DFT results

Q: What does PET-MAD-S 1.6 (machine-learned potential) give for HfSi<sub>4</sub>C<sub>5</sub> [#160]?
A: The conventional cell volume (hexagonal axes) is 342.8 Å³ and the number of atoms in the cell is 30.

Q: What does rVV10 give for C14H4S12 [P-1]?
A: The volume of the conventional unit cell is 454.9 Å³, the number of atoms in the cell is 30 and the volume per atom is 15.16 Å³.

Q: What does DFT (r2SCAN) give for Rb<sub>2</sub>Sn<sub>2</sub>O<sub>3</sub> [#74]?
A: The unit cell volume (28 atoms) is 653.5 Å³.

Task: estimate the PET-MAD-S 1.6 (machine-learned potential) result for IrRh<sub>7</sub> [#225].
Answer: volume of the unit cell (Z = 4) 441.8 Å³

Q: What does DFT (r2SCAN) give for YAg<sub>6</sub>F<sub>12</sub> [#148]?
A: The cell volume V (hexagonal axes, 57 atoms) is 870.4 Å³ and the volume per atom is 15.27 Å³.

Task: estimate the DFT-PBEsol result for stannous fluoride (SnF<sub>2</sub>) [#92].
Answer: volume of the conventional unit cell 209.2 Å³, number of formula units Z 4 and volume per atom 17.43 Å³

Q: What does DFT (r2SCAN) give for NaGaOSe [P-62m]?
A: The conventional cell volume (12 atoms) is 287.8 Å³ and the volume per atom is 23.98 Å³.

Task: estimate the r²SCAN+rVV10 result for ordered In<sub>0.5</sub>Ga<sub>0.5</sub>Te<sub>0.5</sub>Se<sub>0.5</sub> [#187].
Answer: cell volume V 240.0 Å³, number of atoms in the cell 8 and volume per atom 30.00 Å³

Q: What does DFT-PBE give for As<sub>2</sub>S<sub>2</sub>Te [#109]?
A: The unit-cell volume (Z = 4) is 606.6 Å³.

Q: What does DFT-PBEsol give for 1T-PdSe2 [P-3m1]?
A: The volume of the unit cell (Z = 1) is 57.52 Å³ and the volume per atom is 19.17 Å³.

Task: estimate the r²SCAN+rVV10 result for V<sub>3</sub>AsN [#63].
Answer: volume of the unit cell 240.0 Å³, number of atoms in the cell 20 and volume per atom 12.00 Å³

Q: What does SG4 give for Zr<sub>2</sub>TiPd<sub>2</sub>Ni<sub>2</sub>As<sub>4</sub> [#6]?
A: The cell volume (11 atoms) is 178.0 Å³.

Task: estimate the PET-OMAD-S+D3(BJ) (machine-learned potential) result for BiAsSb<sub>6</sub>Se<sub>12</sub> [#6].
Answer: unit cell volume 492.4 Å³ and number of formula units Z 1

Task: estimate the DFT (r2SCAN) result for CuP<sub>15</sub> [#11].
Answer: unit-cell volume (32 atoms) 737.9 Å³ and volume per atom 23.06 Å³

Q: What does MACE-MPA-0 (machine-learned potential) give for AgCu<sub>2</sub>GaTe<sub>4</sub> [#121]?
A: The unit cell volume (16 atoms) is 458.5 Å³.

Q: What does DFT (LDA) give for MgNi<sub>2</sub>Al [#123]?
A: The unit cell volume (Z = 1) is 48.95 Å³.

Q: What does DFT-PBEsol give for Sr<sub>3</sub>Mg<sub>2</sub>Au<sub>3</sub>Sn [#38]?
A: The cell volume is 459.2 Å³, the number of formula units Z is 2 and the volume per atom is 25.51 Å³.

Task: estimate the rVV10 result for galena (lead sulfide) [#225].
Answer: unit cell volume 219.1 Å³ and number of formula units Z 4

Task: estimate the r²SCAN+rVV10 result for Ba<sub>3</sub>PbTe<sub>4</sub> [#47].
Answer: unit cell volume 328.1 Å³ and number of atoms in the cell 8

Q: What does DFT (r2SCAN) give for Ag<sub>2</sub>HgGeTe<sub>2</sub>S<sub>2</sub> [#5]?
A: The cell volume V (Z = 2) is 433.8 Å³.

Task: estimate the HSEsol result for ScCo2 [Fd-3m].
Answer: cell volume V (Z = 8) 340.8 Å³

Q: What does PET-MAD-S 1.6+D3(BJ) (machine-learned potential) give for TeSe<sub>2</sub> [#12]?
A: The unit cell volume is 170.5 Å³, the number of formula units Z is 2 and the volume per atom is 28.41 Å³.

Task: estimate the DFT (r2SCAN) result for NASICON-type NaTi<sub>2</sub>(AsO<sub>4</sub>)<sub>3</sub>.
Answer: unit-cell volume (hexagonal axes) 1516 Å³ and number of atoms in the cell 108

Task: estimate the BEEF-vdW result for YPdMgGe<sub>2</sub> [#119].
Answer: volume of the conventional unit cell 193.8 Å³ and number of formula units Z 2